Computed values

Crystal  Symmetry  Functional  Largest altermagnetic splitting between spin-up and spin-down bands [eV]  Mean altermagnetic band splitting [eV]  Energy of the lowest non-altermagnetic order relative to the lowest altermagnetic order [meV per magnetic atom]
Nb2FeNiLaCa2SrO12  Cc  DFT (r2SCAN)  0.19  0.024  10.4